Formula & Symmetry & System & Method & Result \\
\hline
LaIrCl & P-3m1, no. 164 & - & DFT-r2SCAN & volume 28.0 Å³/atom \\
C32H28Co3N6O10 & P-1, no. 2 & - & r2SCAN+rVV10 & electrons per atom (filled shells, C 2p) 2.5; band centre from the valence band top (filled shells, C 2p) -6.37 eV; electrons per atom (filled shells, O 2p) 4.8; band centre from the valence band top (filled shells, O 2p) -4.96 eV \\
TiTa4Fe5 & P4/mmm, no. 123 & - & r2SCAN with spin–orbit coupling & spin magnetisation 0.33 T \\
Ca2Ag5Zn4 & Fmmm & - & DFT-r2SCAN & resistivity times mean free path along worst axis 16.9 ×10⁻¹⁶ Ω m² \\
CsDyS2 & P63/mmc, no. 194 & - & r2SCAN+rVV10 shifted to the HSE06 gap & refractive index at long wavelengths 2.18; electronic permittivity 4.75; refractive index at 589 nm 2.28; birefringence at long wavelengths 0.051; birefringence at 589 nm 0.063; Abbe number 16 \\
La5SiTe4 & I4/m, no. 87 & - & r2SCAN+rVV10 & reflectance (450 nm) 26 %; reflectance (550 nm) 25 %; reflectance (633 nm) 24 %; reflectance (650 nm) 25 % \\
Rb2NiO2 & I4/mmm, no. 139 & - & r2SCAN+U & electron mass (in the ab plane) 8.8 m_e \\
TaNb2Tc3 & P4/mmm & - & DFT-r2SCAN & mean Bader charge (Ta) 1.04 e; mean Bader charge (Nb) 1.02 e; mean Bader charge (Tc) -1.03 e \\
UOCl2 & Pbam, no. 55 & - & r2SCAN+U & energy above hull 0.0 meV/atom; density 5.85 g/cm³ \\
MnRuNiAl & F-43m, no. 216 & +2.25% uniaxial strain along [001], other dimensions held & DFT-HSE06 & lowest optical phonon at the zone centre (negative if imaginary) 193.0 cm⁻¹ \\
Ca2Rh3PtSn4 & P-4m2 & - & DFT-r2SCAN & states at the Fermi level per eV per atom of its element (Ca 3d) 0.42; states at the Fermi level per eV per atom of its element (Rh 4d) 0.70; states at the Fermi level per eV per atom of its element (Pt 5d) 0.30; states at the Fermi level per eV per atom of its element (Sn 5s) 0.052; states at the Fermi level per eV per atom of its element (Sn 5p) 0.52 \\
Ti3Ni12Al & P4/mmm, no. 123 & - & DFT-r2SCAN & states at the Fermi level per eV per atom of its element (Ti 3d) 0.13; states at the Fermi level per eV per atom of its element (Ni 3d) 0.40; states at the Fermi level per eV per atom of its element (Al 3p) 0.094 \\